Computed values

We ran a learned potential, harmonic, at constant volume, on a structure that the potential relaxed and DFT didn't on SnMgAsP (I212121) and found that its lattice specific heat Cv at 298 K (harmonic phonons, ML potential) is 90.4 J/(mol K).
Experimentally, AgGaS2 (I-42d) has a standard entropy of 145.1 J/(mol K) (298 K, EMF). When AgGaS2 (R-3m) is calculated with r2SCAN, harmonic, the first phonon band gap edge ratio from r2SCAN (upper/lower, 1 when there is no gap) is 1, the r2SCAN-calculated energy of zero-point motion is 29.7 meV atom⁻¹ and the lattice vibrational entropy (r2SCAN, T = 298 K) is 147.6 J/(mol K).
When ZnCo4 (I4/m) is calculated with PBEsol+DMFT, the Sommerfeld coefficient is 69.65 mJ/(mol K²).
When WCrF6 (R-3) is calculated with r2SCAN+U, the vibrational entropy at 50 K is 13.6 J/(mol K), the vibrational entropy at 100 K is 48.8 J/(mol K), the vibrational entropy at 200 K is 121.6 J/(mol K), the vibrational entropy at 298 K is 181.6 J/(mol K), the vibrational entropy at 600 K is 305.6 J/(mol K) and the vibrational entropy at 1000 K is 404.0 J/(mol K).
When Ga4In5Zn (C2/m) is calculated with r2SCAN meta-GGA, the energy above the convex hull is 91 meV atom⁻¹, the energy of cohesion is 2.39 eV/atom, the total density of states (TDOS) at EF is 0.38 per eV per atom, the bare electronic specific heat coefficient γ is 9.1 mJ/(mol K²) and the crystallographic density Dx is 6.88 g/cm^3.
We ran PBEsol+DMFT on Ru2AlSn (P4/mmm) and found that its Sommerfeld coefficient is 3.368 mJ/(mol K²).
When Y6Pd5Au (Immm) is calculated with r2SCAN meta-GGA, the energy above the convex hull is 40 meV atom⁻¹, the energy of cohesion is 4.94 eV/atom, the total density of states (TDOS) at EF is 0.63 per eV per atom, the bare electronic specific heat coefficient γ is 17.9 mJ/(mol K²), the crystallographic density Dx is 8.06 g/cm^3 and the formation energy E_f calculated with spin–orbit coupling (SOC) is -0.892 eV/atom.
When FeOCl-type TiNBr is calculated with r2SCAN+rVV10, the isochoric heat capacity CV at T = 50 K is 14.4 J/(mol K), the isochoric heat capacity CV at T = 100 K is 30.6 J/(mol K), the isochoric heat capacity CV at T = 200 K is 50.1 J/(mol K), the isochoric heat capacity CV at T = 298 K is 60.0 J/(mol K), the isochoric heat capacity CV at T = 600 K is 70.2 J/(mol K) and the isochoric heat capacity CV at T = 1000 K is 73.2 J/(mol K).